Computed values

Calculations on WB2O6 [C2/m] with r2SCAN+rVV10 yield an in-plane electron effective mass of 0.62 m_0, a density of states effective mass for electrons of 1.0 m_0, an effective conduction band density of states (300 K) of 2.6e+19 per cm³, a ΔE to next CB of 0.85 eV, an effective mass of a hole (m*h) of 1.9 m_0 and an intralayer hole effective mass of 1.3 m_0.
Calculations on ZnGeF4 [P-1] with r2SCAN+rVV10 yield an in-plane electron effective mass of 0.78 m_0, a density of states effective mass for electrons of 0.79 m_0, an effective conduction band density of states (300 K) of 1.8e+19 per cm³, a ΔE to next CB of 0.88 eV, an effective mass of a hole (m*h) of 2.9 m_0 and an intralayer hole effective mass of 2.3 m_0.
With r2SCAN+rVV10, we obtain for C15H10CsNO4 [P21] an in-plane electron effective mass of 14 m_0, a density of states effective mass for electrons of 12 m_0, an effective conduction band density of states (300 K) of 9.8e+20 per cm³, a ΔE to next CB of 0.00 eV, an effective mass of a hole (m*h) of 5.7 m_0 and an intralayer hole effective mass of 4.1 m_0.
With r2SCAN+rVV10, we obtain for CoSeCl [P21/m] an in-plane electron effective mass of 0.67 m_0, a density of states effective mass for electrons of 1.5 m_0, an effective conduction band density of states (300 K) of 4.8e+19 per cm³, a ΔE to next CB of 0.00 eV, an effective mass of a hole (m*h) of 3.1 m_0 and an intralayer hole effective mass of 3.4 m_0.